Calculated properties

Task: estimate the r2SCAN with HSE06 band edges result for a Ge-on-Na antisite (GeNa) in As4 Ge1 Na8 (space group Fd-3m, #227) (48f (0.4, 0.12, 0.12)).
Answer: charge-state transition level (0/+1) referenced to the VBM 0.69 eV and charge-state transition level (0/+1) under the CBM 0.02 eV

Q: What does HSE06 give for Pb-site Tl (TlPb) in PZO (space group Pbam, #55) (site multiplicity 4, Wyckoff letter h, frac. coords 0.19 0.12 0.5)?
A: The charge-state transition level (−1/+1) referenced to the VBM is 1.04 eV and the charge-state transition level (−1/+1) under the CBM is 2.85 eV.

Q: What does DD-RSH-CAM give for Ge-site Al (AlGe) in delta-germanium disulfide (space group I41/acd, #142) (remark: further charges may be stable)?
A: The charge-state transition level (0/+1) referenced to the VBM is 0.43 eV, the charge-state transition level (0/+1) under the CBM is 3.68 eV, the charge-state transition level (−1/0) referenced to the VBM is 1.15 eV and the charge-state transition level (−1/0) under the CBM is 2.97 eV.

Task: estimate the r2SCAN+rVV10 with HSE06 band edges result for a Te self-interstitial (Te_i) in Cd3 S2 Te1 (space group Fdd2, #43).
Answer: charge-state transition level (+1/+2) referenced to the VBM 0.26 eV and charge-state transition level (+1/+2) under the CBM 1.42 eV

Q: What does DD-RSH-CAM give for a missing Se atom (VSe) in As1 Ba1 Se3 (space group P21/c, #14) (atomic position 4e: 0.36, 0.5, 0.27)?
A: The charge-state transition level (+1/+2) referenced to the VBM is 0.10 eV, the charge-state transition level (+1/+2) under the CBM is 2.76 eV, the charge-state transition level (0/+1) referenced to the VBM is 0.38 eV and the charge-state transition level (0/+1) under the CBM is 2.48 eV.

Q: What does HSE06 give for a missing C atom (VC) in Al4 C2 S1 Se1 (space group I-4, #82) (2a (0, 0, 0)) (remark: further charges may be stable)?
A: The charge-state transition level (+1/+2) referenced to the VBM is 1.18 eV, the charge-state transition level (+1/+2) under the CBM is 1.11 eV, the charge-state transition level (0/+1) referenced to the VBM is 1.46 eV and the charge-state transition level (0/+1) under the CBM is 0.83 eV.

Task: estimate the HSE06 result for Ge-site Ga (GaGe) in Ge1 O6 Ta2 (space group Cc, #9) (remark: further charges may be stable).
Answer: charge-state transition level (−1/+1) referenced to the VBM 1.77 eV and charge-state transition level (−1/+1) under the CBM 1.53 eV

Q: What does HSE06 give for a Se-on-N antisite (SeN) in La4 N2 Se3 (space group C2/c, #15)?
A: The charge-state transition level (0/+1) referenced to the VBM is 2.35 eV and the charge-state transition level (0/+1) under the CBM is 0.04 eV.

Task: estimate the HSE06 result for a missing Zn atom (VZn) in Cd1 Se5 Zn4 (space group R3m, #160) (3a (0, 0, 0.4)) (remark: further charges may be stable).
Answer: charge-state transition level (0/+2) referenced to the VBM 0.11 eV, charge-state transition level (0/+2) under the CBM 1.80 eV, charge-state transition level (−2/0) referenced to the VBM 0.49 eV and charge-state transition level (−2/0) under the CBM 1.41 eV

Task: estimate the PBE0 result for C on O's site next to Ti on Hf's site in monoclinic HfO2 (space group P21/c) (remark: C_O–Ti_Hf(+6) may not be converged).
Answer: charge-state transition level (+4/+6) referenced to the VBM 2.48 eV

Task: estimate the HSE06 result for a missing As atom (VAs) in As1 Ru1 Ta1 (space group F-43m, #216).
Answer: charge-state transition level (−3/−2) referenced to the VBM 1.16 eV and charge-state transition level (−3/−2) under the CBM 0.17 eV

Q: What does r²SCAN give for N-site P next to Ga-site Sc (PN–ScGa) in wurtzite gallium nitride (space group P63mc, #186)?
A: The charge-state transition level (0/+1) referenced to the VBM is -0.04 eV.

Q: What does r2SCAN+rVV10 with HSE06 band edges give for As-site Te (TeAs) in monoclinic silicon arsenide (Wyck. 4i, x/a = 0.04, y/b = 0, z/c = 0.32)?
A: The charge-state transition level (−1/+1) referenced to the VBM is 1.19 eV and the charge-state transition level (−1/+1) under the CBM is 0.33 eV.

Task: estimate the r2SCAN+rVV10 with HSE06 band edges result for a missing H atom (VH) in C7H10N2 (space group P21/c, #14) (atomic position 4e: 0.4, 0.13, 0.51) (remark: further charges may be stable).
Answer: charge-state transition level (−1/0) referenced to the VBM 1.90 eV and charge-state transition level (−1/0) under the CBM 2.41 eV

Task: estimate the r2SCAN with HSE06 band edges result for Ce at the Ge position in Be2GeSiAs4 (space group I-4).
Answer: charge-state transition level (−1/0) referenced to the VBM 0.69 eV and charge-state transition level (−1/0) under the CBM 0.57 eV

Q: What does HSE06 give for Mg-site Al (AlMg) in As1 Cu1 Mg1 (space group P4/nmm, #129) (remark: further charges may be stable)?
A: The charge-state transition level (0/+1) referenced to the VBM is 0.22 eV and the charge-state transition level (0/+1) under the CBM is 0.01 eV.

Task: estimate the r2SCAN with HSE06 band edges result for Zn-site Mn (MnZn) in Ba1 O8 P2 Zn2 (space group P21/c, #14) (atomic position 4e: 0.43, 0.07, 0.71).
Answer: charge-state transition level (+1/+2) referenced to the VBM 0.82 eV, charge-state transition level (+1/+2) under the CBM 5.29 eV, charge-state transition level (0/+1) referenced to the VBM 2.29 eV and charge-state transition level (0/+1) under the CBM 3.83 eV

Q: What does DD-RSH-CAM give for N on Al's site in Ga2AlN3 (space group Imm2)?
A: The charge-state transition level (+1/+2) referenced to the VBM is 1.48 eV, the charge-state transition level (+1/+2) under the CBM is 2.85 eV, the charge-state transition level (0/+1) referenced to the VBM is 2.68 eV, the charge-state transition level (0/+1) under the CBM is 1.64 eV, the charge-state transition level (−1/0) referenced to the VBM is 2.78 eV and the charge-state transition level (−1/0) under the CBM is 1.54 eV.

Task: estimate the r2SCAN with HSE06 band edges result for a Ca-on-Ag antisite (CaAg) in Ag1 Ca1 S3 Sc1 (space group P21/m, #11).
Answer: charge-state transition level (0/+1) referenced to the VBM 1.54 eV and charge-state transition level (0/+1) under the CBM 0.02 eV

Task: estimate the r²SCAN result for Zr-site Se (SeZr) in amorphous zirconium-oxygen (33.3 at.% Zr and 66.7 at.% O) (site-averaged) (remark: the same calculation in HSE06 failed its lab check; a learned potential made the glass).
Answer: charge-state transition level (+1/+2) referenced to the VBM 1.12 eV, charge-state transition level (0/+1) referenced to the VBM 0.29 eV, charge-state transition level (−1/0) referenced to the VBM 2.91 eV and charge-state transition level (0/+2) referenced to the VBM 0.70 eV

Q: What does r2SCAN with HSE06 band edges give for an O self-interstitial (O_i) in O6 Sc2 Sr3 (space group I4/mmm, #139) (remark: further charges may be stable)?
A: The charge-state transition level (−2/0) referenced to the VBM is 1.25 eV and the charge-state transition level (−2/0) under the CBM is 2.80 eV.

Task: estimate the HSE06 result for Sb-site O (OSb) in Ba3 N2 Sb2 Sr3 (space group P63/mmc, #194) (2a (0, 0, 0)).
Answer: charge-state transition level (0/+1) referenced to the VBM 0.85 eV and charge-state transition level (0/+1) under the CBM 0.50 eV

Q: What does DD-RSH-CAM give for P-site S (SP) in As1 In4 P3 (space group Amm2, #38) (Wyck. 4d, x/a = 0, y/b = 0.25, z/c = 0.62)?
A: The charge-state transition level (0/+1) referenced to the VBM is 1.14 eV and the charge-state transition level (0/+1) under the CBM is 0.00 eV.

Q: What does r2SCAN with HSE06 band edges give for Sr-site La (LaSr) in B1 Ca1 N3 Sr2 (space group P4/mmm, #123)?
A: The charge-state transition level (0/+1) referenced to the VBM is 1.70 eV and the charge-state transition level (0/+1) under the CBM is 0.00 eV.

Task: estimate the DD-RSH-CAM result for a missing S atom (VS) in lanthanum silver oxysulfide (space group P4/nmm, #129) (remark: further charges may be stable; The perfect crystal gains by a distortion that a defect or a carrier set off in another calculation, so it is probably unstable at 0 K, and these numbers are for the undistorted form).
Answer: charge-state transition level (+1/+2) referenced to the VBM 1.14 eV, charge-state transition level (+1/+2) under the CBM 1.68 eV, charge-state transition level (0/+1) referenced to the VBM 1.19 eV and charge-state transition level (0/+1) under the CBM 1.63 eV